Computed values

TiV2Ir9 [P4/mmm]; r2SCAN; unscreened Drude plasma energy: 5.13 eV; minimum unscreened plasma energy over polarizations: 4.80 eV; opaque-surface solar absorptance α_sol: 33 %; visible light transmission (VLT) through a 10 nm film: 8 %; spectral extent of optical hyperbolicity: 0.00 eV; average interband ε₂ between 800 and 2500 nm: 50
Hf3Te2Se [R32, no. 155]; WC (remark: doubtful: it includes the strain energy of another functional's geometry); formation energy per atom: -0.88 eV atom⁻¹
LaAsO4 [I41/a, no. 88]; r2SCAN; average vibrational frequency of the lanthanum atoms: 135 1/cm; average vibrational frequency of the arsenic atoms: 330 1/cm; average vibrational frequency of the oxygen atoms: 444 1/cm
Y4AuAsSe2 [P2/m, no. 10], -0.8% uniaxial strain along [010]; SevenNet-l3i5 (machine-learned potential); V/N: 25.2 Å3/atom
Fr2NaAmF6 [Fm-3m]; r2SCAN; magnetic moment per atom: 0.60 μ_B/atom
Yb2GaPO6 [I4/m, no. 87]; r2SCAN; average net Bader charge per Yb atom: 1.71 e; average net Bader charge per Ga atom: 1.93 e; average net Bader charge per P atom: 3.59 e; average net Bader charge per O atom: -1.49 e
CaB2C2 [I4/mcm], interstitial C, in the growth that favours it most; r²SCAN with HSE06 band edges; defect formation energy at the valence band maximum (q = +3): 3.88 eV; defect formation energy at the valence band maximum (q = +2): 3.48 eV; defect formation energy at the valence band maximum (q = 0): 3.74 eV; defect formation energy at the valence band maximum (q = -1): 4.54 eV; defect formation energy at the valence band maximum (q = -2): 5.76 eV
V4N3 [I4/mmm, no. 139]; HISS; calculated band gap: 0.00 eV
Mo20FeSi42 [Immm, no. 71]; r2SCAN; decomposition energy (negative if stable): 17 meV/atom; N(E_F): 0.08 per eV per atom
TaS2 [R-3m, no. 166], Nb atom occupying a Ta lattice site (Nb_Ta), 1 in 8; PET-MAD-S 1.6 (machine-learned potential) (remark: doubtful: it includes the strain energy of another functional's geometry); substitution energy E_sub: -0.01 eV
LiY5Se8 [F-43m, no. 216]; r²SCAN+rVV10 shifted to the HSE06 gap; direct absorption edge (α = 10 μm⁻¹): 3.43 eV; absorption coefficient at 589 nm from direct transitions: 0.00 per μm; maximum theoretical PV efficiency for a 0.5-micrometer-thick absorber (direct absorption only): 3.2 %
RbCuCdS2 [Cmme]; r²SCAN+rVV10; nearest-neighbour bond length d(Cu–S): 2.14 Å; nearest-neighbour bond length d(Cd–S): 2.59 Å; nearest-neighbour bond length d(Rb–S): 3.35 Å
Ta4Mo3Mn [P4/mmm, no. 123]; r2SCAN; 400–700 nm absorption cross section per volume of a sphere in water in the small-particle limit: 12 μm²/μm³; 700–1350 nm absorption cross section per volume of a sphere in water in the small-particle limit: 4.7 μm²/μm³
SrCa2Te3 [P-3m1, no. 164], holes; HSE06 + SOC; thermoelectric power (TEP) at 900 K with doping of 1e+18 per cubic centimetre: 592 μV/K; thermoelectric power (TEP) at 900 K with doping of 1e+19 per cubic centimetre: 395 μV/K; thermoelectric power (TEP) at 900 K with doping of 1e+20 per cubic centimetre: 205 μV/K
TaNb2W5 [I4/mmm, no. 139]; r2SCAN; Ta 5d orbital occupancy per atom: 4.0; centroid of the occupied Ta 5d PDOS (E_F = 0): -2.38 eV; Nb 4d orbital occupancy per atom: 4.3; centroid of the occupied Nb 4d PDOS (E_F = 0): -2.23 eV; W 5d orbital occupancy per atom: 4.9; centroid of the occupied W 5d PDOS (E_F = 0): -2.32 eV
LaPtIn5 [P4/mmm]; r2SCAN; G-modulus: 34.7 GPa; modulus of elasticity in tension: 89.6 GPa; Poisson coefficient: 0.29; theoretical density: 8.74 g/cm³; inverse volume compressibility: 71.0 GPa; A^U: 0.13
Rh2PtZn3 [P4/mmm]; r2SCAN; V/N: 13.5 Å3/atom
TeSeO4 [P21, no. 4]; r²SCAN+rVV10; calculated band gap: 3.37 eV
ordered Cd0.75Zn0.25Te [I-42m, no. 121], holes; r²SCAN + SOC; thermoelectric power (TEP) at 600 K with doping of 1e+18 per cubic centimetre: 563 μV/K; thermoelectric power (TEP) at 600 K with doping of 1e+19 per cubic centimetre: 366 μV/K; thermoelectric power (TEP) at 600 K with doping of 1e+20 per cubic centimetre: 181 μV/K; thermoelectric power (TEP) at 600 K with doping of 1e+21 per cubic centimetre: 63 μV/K
α-As2Te3 [C2/m], (201) surface, ending in Te over Te and As, from the bulk band edges; r²SCAN+rVV10; surface electron affinity: 4.39 eV
otavite (CdCO3); GW (G0W0@r²SCAN); calculated smallest direct gap: 6.56 eV; QP renormalization factor Z_VBM: 0.79; quasiparticle residue at the bottom of the conduction band: 0.85; calculated energy gap including spin-orbit interaction: 5.65 eV; calculated min. direct gap (incl. SOC): 6.54 eV
YRu2RhGa4 [R-3m, no. 166]; r2SCAN (remark: metallic, and in good metals electrons carry most of the heat); B/G: 2.17; longitudinal sound velocity v_L: 5.03 km s⁻¹; S-wave velocity V_S: 2.69 km s⁻¹; mean sound speed: 3.00 km s⁻¹; Debye temperature (Θ_D): 354 K; theoretical minimum κ_L: 0.91 W/mK
ZrWSe2Te2 [P2/m]; r²SCAN+rVV10; lowest q = 0 optical phonon frequency ν_opt (minus sign if imaginary): 62.21 1/cm
ordered In0.4Al0.6P0.8Sb0.2 [R3m, no. 160]; r2SCAN; calculated min. direct gap: 1.001 eV
Cs2Ag2SrBr6 [C2/m, no. 12]; r²SCAN+rVV10; average net Bader charge per Cs atom: 0.86 e; average net Bader charge per Ag atom: 0.46 e; average net Bader charge per Sr atom: 1.58 e; average net Bader charge per Br atom: -0.70 e
Y6Ge3S14 [P3, no. 143]; r²SCAN + SOC (remark: The undoped crystal's own electrons and holes change the coefficient by 10 μV/K or more up to 10¹⁸ per cm³ at 900 K, and the second set's often at heavier doping and lower temperature too. Those values hang on the gap, and on giving electrons and holes the same relaxation time. r2SCAN usually makes a gap too narrow. HSE06 gives these bands a gap of 1.98 eV; The holes are so heavy that they may hop rather than move in bands, which the calculation assumes); σ/τ at zero doping and T = 900 K: 0.0010 ×10¹⁸ per Ω m s
GaPSe2S2 [C2]; r²SCAN+rVV10; average net Bader charge per Ga atom: 1.17 e; average net Bader charge per P atom: 1.02 e; average net Bader charge per Se atom: -0.38 e; average net Bader charge per S atom: -0.71 e
Y6ScIn [P4/mmm]; r2SCAN; magnetic moment per atom: 0.00 μ_B/atom
La2MnO2 [I4/mmm, no. 139]; PET-OMat-S (machine-learned potential) (remark: not the ground state; doubtful: it relaxed to a cell whose proportions differ from the given one's by over 8%); lowest q = 0 optical phonon frequency ν_opt (minus sign if imaginary): 90.46 1/cm
HfAl5 [Cmmm, no. 65]; HSE06; average DOS within approximately ±0.2 eV of the Fermi level: 0.430 states/eV per atom
amorphous Si0.48Sr0.4Ta0.12O1.33N0.22; a learned potential; mass per unit volume: 4.110 g/cm³; atom density: 66.736 atoms/nm³; mean cation coordination number: 5.354
amorphous As22Ge14Se64; r²SCAN+rVV10 (remark: a learned potential made the glass); dielectric constant (electronic part): 7.04; relative permittivity ε_r (static): 9.66